First-principles data

TiPt12Sn3 (space group P4/mmm) was studied in DFT-r2SCAN, where its Ti-3d N(E_F) per eV per Ti atom equals 0.074, its Pt-5d N(E_F) per eV per Pt atom equals 0.36, its Sn-5s N(E_F) per eV per Sn atom equals 0.001 and its Sn-5p N(E_F) per eV per Sn atom equals 0.086.

Al2In3Sb5 (space group #44) was studied in sX-LDA, where its calculated electronic band gap equals 0.5 eV.